First-principles data

α-Fe2O3 [R-3c], transition: Néel by HSE06 fit to orders, Monte Carlo -> Néel temperature from HSE06 energy mapping 763 K; vs measured: Néel temperature 948 K (hematite, natural)
eskolaite (Cr2O3), transition: Néel by HSE06 fit to orders, Monte Carlo -> Néel temperature from HSE06 energy mapping 199 K; vs measured: Néel temperature 307 K (approximate)